{"formula": "LuSr11Ba24O36", "sg": "Pmmm", "xc": "r2SCAN0", "total magnetic moment [μB/formula unit]": 0.00}
{"formula": "AlLi3P2", "sg": "Ibam", "xc": "r2SCAN", "total magnetic moment [μB per formula unit]": 0.00}
{"formula": "Hf3C2O", "sg": "P-3m1", "xc": "r2SCAN", "net magnetic moment [μB per formula unit]": 0.00}
{"formula": "Pd3Ge4", "sg": "R-3m", "xc": "r2SCAN+rVV10", "total magnetic moment per formula unit [μB]": 0.00}
{"formula": "Lu4Al2O9", "sg": "P21/c", "xc": "PBE0", "magnetic moment per formula unit [μB]": 0.00}
{"formula": "YNi2TaO6", "sg": "R3", "xc": "PBEsol+U", "net moment per formula unit [μB]": 0.00}
{"formula": "Co47FeSi23B", "sg": "P1", "xc": "r2SCAN", "total magnetic moment [μB/formula unit]": 39.69}
{"formula": "MnZn3N", "sg": "P4/mmm", "xc": "r2SCAN", "remark": "another spin order may be lower", "net magnetic moment [μB per formula unit]": 3.36}
{"formula": "CeEuAl3O7", "sg": "Cmm2", "xc": "r2SCAN+U", "net magnetic moment [μB per formula unit]": 8.00}
{"formula": "Y2Ag", "sg": "P4/mmm", "xc": "r2SCAN", "total magnetic moment [μB/formula unit]": 0.00}
{"formula": "GaCoFeNb", "sg": "F-43m", "xc": "PBEsol", "remark": "other calculations of this phase find no net moment", "magnetic moment [μB per formula unit]": 1.00}
{"formula": "Cu3SiO4", "sg": "I-42m", "xc": "r2SCAN+U+rVV10", "net moment [μB/formula unit]": 0.00}
{"formula": "Y3Te2Se2", "sg": "C2/m", "xc": "r2SCAN", "net magnetic moment [μB/formula unit]": 0.00}
{"formula": "Ni2Co3Pd5", "sg": "Cmmm", "xc": "PBE", "remark": "another spin order may be lower", "magnetic moment [μB/formula unit]": 9.02}
{"formula": "PdMnCaAs2", "sg": "I-4m2", "xc": "r2SCAN", "net moment per formula unit [μB]": 4.0}
{"formula": "melonite (nickel ditelluride)", "xc": "PBE0", "net moment m per formula unit [Bohr magnetons]": 0.34}